Simulation summary

compound, symmetry, case, theory, remark, electronic specific-heat coefficient γ [mJ/(mol K²)]
WTi2Al, P42/mmc, in the WMo2Al lattice, PBEsol+DMFT, -, 18.368
VGa12, Im-3, -, PBEsol+DMFT, -, 20.75
Ru2InPb3, Fmmm, -, PBEsol+DMFT, -, 15.324
WV2MoSe8, Cm, -2.4% equibiaxial strain in (100), PBEsol+DMFT, "doubtful: differences from other cells or methods may come from unequal k-meshes, smearings or other settings", 13.07
NiCu, Pmmn, -, PBEsol+DMFT, -, 9.962
Sc2ZrTiAg8, I4/mmm, -, PBEsol+DMFT, -, 41.48
Hf3Co3Ni3In2Ga, Imm2, -, PBEsol+DMFT, -, 49.67
A15 Mo3Al, Pm-3n, -, PBEsol+DMFT, -, 4.384
Co2Pd2Pt3, Imm2, -, PBEsol+DMFT, -, 134.89
Nb7S12, C2/m, "sheet, 2 layers", PBEsol+DMFT, -, 55.82
ScCo2ZnGe2, P-3m1, -, PBEsol+DMFT, -, 10.254
Ir2CoGe4, C2/m, "(001) surface, 11.1 Å film", PBEsol+DMFT, "doubtful: the k-mesh, or the interpolation on it, may be too coarse", 10.920
Sc3IrRhPb, I4/mmm, I4/mmm atomic arrangement with 100% mixed pairs, PBEsol+DMFT, -, 8.652
FeSN, Pmn21, -, PBEsol+DMFT, -, 44.13
ZrTaCo4, F-43m, -, PBEsol+DMFT, -, 31.476
FeIr7, Fm-3m, under an applied pressure of 20 GPa, PBEsol+DMFT, not the ground state, 22.552